compound; space group; method; remark; result
tetragonal Hf4NiAs; P4/mcc; DFT (PBE); -; total magnetization per formula unit 0.00 Bohr magnetons
orthorhombic Mn2FeCl6; P2_12_12; r²SCAN+U; -; total magnetization per formula unit 0.00 Bohr magnetons
beta-iron disilicide; -; r2SCAN meta-GGA; -; net moment per formula unit 0.00 μB
hexagonal Mn4HgPb; P-6m2; revTPSS; -; total magnetic moment 0.23 μB per formula unit
cubic Ni5Zn8; I-43m; DFT-LDA; -; net moment 0.00 μB/formula unit
trigonal MnZnO2; P3m1; TPSS; not the ground state; total magnetic moment 4.96 μB per formula unit
TlSe-type thallium monosulfide; -; optB86b-vdW; -; net moment per formula unit 0.00 μB
tetragonal Sr2RuSnO6; I4/m; HSE06 hybrid DFT; another spin order may be lower; net magnetic moment 2.0 μB per formula unit
orthorhombic MnNiO2; Cmmm; r2SCAN meta-GGA; "doubtful; another spin order may be lower"; total magnetic moment 4.91 μB per formula unit
tetragonal TaMnPd6; P4/mmm; r2SCAN meta-GGA; the magnetic order is undecided; net moment per formula unit 4.63 μB
CaRhAlSi2; P4/nmm; r2SCAN meta-GGA; -; net magnetic moment 0.00 μB per formula unit
hexagonal GeW2S6; P-6m2; r²SCAN+rVV10; -; total magnetic moment per formula unit 0.00 μB